{"compound": "hexagonal LaBr3", "method": "r2SCAN+rVV10", "volume of the unit cell (8 atoms) [Å³]": 248.1}
{"compound": "RbK4Cl5", "space_group": "C2/m, monoclinic", "method": "r2SCAN+rVV10", "volume of the unit cell [Å³]": 1385, "number of formula units Z": 4}
{"compound": "CaCuBi", "space_group": "P63/mmc", "method": "r2SCAN", "unit cell volume (6 atoms) [Å³]": 149.0}
{"compound": "Ca4Fe2Ti2O11", "space_group": "Cc, monoclinic", "method": "r2SCAN", "conventional cell volume (76 atoms) [Å³]": 898.3}
{"compound": "CrS2", "space_group": "I-42d, tetragonal", "method": "rev-vdW-DF2", "cell volume [Å³]": 255.2, "number of atoms in the cell": 12}
{"compound": "MgSn4Te5", "space_group": "I4/m, tetragonal", "method": "SOGGA", "volume of the conventional unit cell (Z = 2) [Å³]": 592.8}
{"compound": "MoVSe4", "space_group": "Pmma, orthorhombic", "method": "r2SCAN+D3(BJ)", "unit-cell volume (12 atoms) [Å³]": 241.6, "volume per atom [Å³]": 20.13}
{"compound": "MgSc6Sn", "space_group": "P-6m2", "method": "HISS", "volume of the conventional unit cell [Å³]": 190.2, "number of atoms in the cell": 8}
{"compound": "RhHg3", "space_group": "Cmmm", "method": "r2SCAN+rVV10", "volume of the conventional unit cell (16 atoms) [Å³]": 341.8}
{"compound": "AlN", "method": "r2SCAN", "cell volume [Å³]": 41.54, "number of atoms in the cell": 4}
{"compound": "Si6BAs", "space_group": "R3m, rhombohedral", "method": "r2SCAN", "unit cell volume (hexagonal axes) [Å³]": 440.4, "number of formula units Z": 3}
{"compound": "cubic perovskite LaAlO3", "method": "MACE-MPA-0 (machine-learned potential)", "cell volume V [Å³]": 55.51, "number of formula units Z": 1}
{"compound": "LaAu", "space_group": "Cmcm", "method": "PBEsol", "volume of the conventional unit cell [Å³]": 212.6, "number of atoms in the cell": 8, "volume per atom [Å³]": 26.57}
{"compound": "MgTaO3(OH)", "space_group": "Pm", "method": "r2SCAN", "unit cell volume (Z = 1) [Å³]": 69.86}
{"compound": "Li2Co2(SO4)3", "space_group": "C2", "method": "r2SCAN+U", "unit-cell volume [Å³]": 498.2, "number of formula units Z": 2, "volume per atom [Å³]": 13.11}
{"compound": "YPd7", "space_group": "Fm-3m, cubic", "method": "r2SCAN", "cell volume V [Å³]": 510.7, "number of formula units Z": 4, "volume per atom [Å³]": 15.96}
{"compound": "NbZr3Se8", "space_group": "Pmm2, orthorhombic", "method": "GFN1-xTB (tight binding)", "remark": "doubtful: it relaxed to a cell whose proportions differ from the given one's by over 8%", "volume of the unit cell [Å³]": 268.4, "number of formula units Z": 1}
{"compound": "CaSnBi2O8", "space_group": "Cmm2, orthorhombic", "method": "PBEsol", "unit cell volume (24 atoms) [Å³]": 329.7}
{"compound": "HfTiN2", "space_group": "P4/mmm, tetragonal", "method": "r2SCAN", "unit-cell volume [Å³]": 42.54, "number of formula units Z": 1}
{"compound": "Rb2LiWCl6", "space_group": "P4/mmm, tetragonal", "method": "r2SCAN+U+rVV10", "conventional cell volume (Z = 1) [Å³]": 258.1}
{"compound": "HfTi5Ga2O2", "space_group": "Amm2, orthorhombic", "method": "HSE12s", "unit cell volume [Å³]": 274.9, "number of formula units Z": 2}
{"compound": "Cs2KSb", "space_group": "F-43m", "method": "r2SCAN", "unit cell volume (16 atoms) [Å³]": 717.8}
{"compound": "HfSnTiN3", "space_group": "P3m1, trigonal", "method": "MACE-MPA-0 (machine-learned potential)", "unit cell volume (Z = 1) [Å³]": 80.53, "volume per atom [Å³]": 13.42}
{"compound": "InIBr2", "space_group": "C2/m, monoclinic", "method": "HSEsol", "conventional cell volume [Å³]": 561.4, "number of atoms in the cell": 16}